Simulation summary

- a-Al₀.₈Zr₀.₂O₁.₃₇N₀.₁₅/4H-SiC stack: r2SCAN with hybrid band edges (remark: a learned potential made the glass) ΔE_v (4H-SiC relative to Al₀.₈Zr₀.₂O₁.₃₇N₀.₁₅) 2.05 eV
- monoclinic Y₈CoSn₂ [C2/m, #12]: r2SCAN meta-GGA principal EFG component V_zz at the Co site 6.05 ×10²¹ V/m², electric field gradient asymmetry η at the cobalt nucleus 0.03, absolute value of the nuclear quadrupole coupling constant of cobalt 61.5 MHz, Co NQR frequency ν_NQR (highest line) 13.2 MHz, principal EFG component V_zz at the Sn site 11.1 ×10²¹ V/m², electric field gradient asymmetry η at the tin nucleus 0.77
- hexagonal Y₃IrIn₃Ge₂ [P6̄2m, #189]: r2SCAN meta-GGA DOS(E_F) (with SOC) 0.23 per eV per atom
- K2NiF4-type Rb₂MgF₄ [I4/mmm, #139], uniaxial ε_[100] = +3%, ε_⊥ = 0: MACE-MPA-0 (machine-learned potential) (remark: without LO-TO splitting) top zone-centre optical mode 410 cm-1
- monoclinic Li₄Fe₃Cr₃Nb₂O₁₆ [Cm, #8]: r2SCAN+U calculated minimum direct band gap 1.94 eV
- rhombohedral Ca₄PtO₆ [R3̄c, #167]: GW (G₀W₀@r2SCAN) calculated minimum direct band gap 4.73 eV, Z(VBM) 0.77, QP weight at the CBM 0.79, calculated band-gap energy (incl. SOC) 4.66 eV, calculated smallest direct gap including spin–orbit coupling (SOC) 4.67 eV
- Sm2CoGa8 [P4/mmm]: r2SCAN meta-GGA λ at the reflectance dip 480 nm, reflectivity at the dip 59 %
- orthorhombic Ca₅LaIn₆ [Cmmm, #65]: r2SCAN meta-GGA modulus of elasticity in shear 22.3 GPa, Young's modulus of elasticity 56.5 GPa, Poisson's ratio 0.27, crystallographic density D_x 4.94 g/cc, bulk modulus 40.3 GPa, universal elastic anisotropy (A_U) 2.9
- orthorhombic La₃ZrAs₄ [Cmmm, #65]: r2SCAN+rVV10 elastic stiffness C11 147 GPa, elastic stiffness C12 27.3 GPa, elastic stiffness C13 77.4 GPa, elastic stiffness C22 200 GPa, elastic stiffness C23 25.0 GPa, elastic stiffness C33 144 GPa
- tetragonal Rb₂SrI₂Cl₂ [I4/mmm, #139]: r2SCAN+rVV10 mean Bader atomic volume of rubidium 32.1 Å³, mean Bader atomic volume of strontium 18.0 Å³, mean Bader atomic volume of iodine 63.7 Å³, mean Bader atomic volume of chlorine 36.3 Å³
- hexagonal Sc₂RuAl₃ [P6₃/mmc, #194]: r2SCAN+rVV10 cell volume per atom 17.1 Å³ per atom
- monoclinic AgCr₂S₄ [C2/m, #12]: r2SCAN meta-GGA (remark: elastically unstable) elastic stiffness C11 65.1 GPa, elastic stiffness C12 42.6 GPa, elastic stiffness C13 53.7 GPa, elastic stiffness C22 132 GPa, elastic stiffness C23 55.9 GPa, elastic stiffness C33 117 GPa
- MgSnP2 [I-42d], Co on Sn's site, in the growth that favours it most: r2SCAN with HSE06 band edges formation energy ΔE_f with the Fermi level at the center of the bandgap 3.17 eV
- trigonal In₂GaN₂As [P3m1, #156]: PET-OMAD-S (machine-learned potential) (remark: without LO-TO splitting) top zone-centre optical mode 515 cm-1
- monoclinic CeNbO₄: r2SCAN+U elastic stiffness C46 5.3 GPa
- ScRu contact to ZnO(0001): r2SCAN with HSE06 band edges (remark: this method failed its lab check) φ_Bn -0.79 eV, φ_Bp 3.29 eV
- V2RhIr [Cmmm]: r2SCAN meta-GGA DOS(E_F) (with SOC) 0.60 per eV per atom, cohesive energy with SOC 5.74 eV atom⁻¹
- Pb2SCl2 [P-3m1]: r2SCAN shifted to the HSE06 gap with spin–orbit coupling static refractive index n(0) 2.63, ε_inf 6.90, refractive index n (λ = 589 nm) 2.95, Δn (long-wavelength limit) 0.158, optical birefringence at 589 nm 0.240, E_onset (direct absorption, α = 1/μm) 1.94 eV
- trigonal SnGeSi [P3m1, #156], under biaxial strain of -1% in the (0001) plane: SevenNet-l3i5 (machine-learned potential) wavenumber of the lowest-lying optical phonon at the Brillouin zone centre (negative if imaginary) 45.71 cm-1
- SrZnV2O7 [P21/c]: r2SCAN meta-GGA b-axis hole mass m_h,b 3.5 m0, hole effective mass along the a axis 4.3 m0
- cubic Ba₄O₃ [P4̄3m, #215], H interstitial defect (Hᵢ), optimal growth conditions for forming the defect: r2SCAN+rVV10 with HSE06 band edges formation energy at the VBM for charge state 0 0.43 eV, formation energy at the VBM for charge state -1 0.76 eV
- tetragonal AgPt [P4/nmm, #129]: DFT (PBEsol) near-Fermi-level density of states (DOS, window half-width ≈ 0.2 eV) 0.873 states/eV per atom, average band velocity magnitude at E_F 4.057 10⁵ m/s, unscreened plasma energy averaged over polarisation directions 6.023 eV, intraband plasma frequency ω_p (E ∥ ab) 6.733 eV, c-axis Drude plasma frequency 4.263 eV, ⟨ρλ⟩ (orientational average) 8.194 10⁻¹⁶ Ω m²
- tetragonal CdBeTe₂ [I4̄2d, #122], self-trapped hole: r2SCAN+rVV10 (remark: no self-trapped carrier was found) polaron self-trapping energy 0.00 eV
- scheelite-type LuVO₄, Cl at the O position (Cl_O): r2SCAN with HSE06 band edges (remark: further charges may be stable) emission linewidth at 300 K for hole capture by the 0 charge state 0.61 eV
- triclinic ScPSe₂S₂ [P1̄, #2]: r2SCAN+rVV10 energy above the hull (EAH) 10 meV/atom, atomisation energy per atom 4.19 eV atom⁻¹, crystallographic density D_x 3.44 g/cc
- MgAg contact to O-terminated diamond(110): r2SCAN with HSE06 band edges (remark: this method failed its lab check) φ_Bn 2.90 eV, φ_Bp 2.40 eV
- cubic LaMn₂ [Fd3̄m, #227]: DFT (PBEsol) (remark: not the ground state) bulk modulus 108 GPa
- orthorhombic TiTa₂C₂ [Immm, #71]: DFT (PBEsol) wavenumber of the lowest-lying optical phonon at the Brillouin zone centre (negative if imaginary) 156.8 cm-1
- tetragonal CuAl₂O₄ [I4₁/amd, #141]: Boltzmann equation in r2SCAN+U (remark: without scattering by spins) lattice thermal conductivity anisotropy κ_max/κ_min at 300 K (r2SCAN+U, BTE) 1.15, lowest directional κ_L at 300 K (r2SCAN+U, phonon BTE) 6.19 W/m-K, average lattice thermal conductivity at 300 K from the Boltzmann transport equation with r2SCAN+U 6.49 W/m-K, r2SCAN+U direction-averaged lattice thermal conductivity κ_L for 50 nm grains at 300 K 4.6 W/m-K
- orthorhombic NaHgAuSe₂ [Pccm, #49]: r2SCAN+rVV10 cell volume per atom 25.4 Å³ per atom
- tetragonal Ba₃Sn₂ [P4₃2₁2, #96]: r2SCAN with spin–orbit coupling (remark: The undoped crystal's own electrons and holes change the coefficient by 10 μV/K or more up to 10¹⁹ per cm³ at 600 K and up to 10²⁰ at 900 K, and the second set's often at heavier doping and lower temperature too. Those values, of which some even have their sign reversed, hang on the gap, and on giving electrons and holes the same relaxation time. r2SCAN usually makes a gap too narrow. HSE06 gives these bands a gap of 0.71 eV) σ_a/τ (undoped, 300 K) 3.8e-05 ×10¹⁸ per Ω m s, σ_a/τ (undoped, 600 K) 0.028 ×10¹⁸ per Ω m s, σ_a/τ (undoped, 900 K) 0.27 ×10¹⁸ per Ω m s
- tetragonal Ti₈Co₃Al₄ [P4̄m2, #115]: r2SCAN meta-GGA mean Bader atomic volume of titanium 13.7 Å³, mean Bader atomic volume of cobalt 20.0 Å³, mean Bader atomic volume of aluminum 15.4 Å³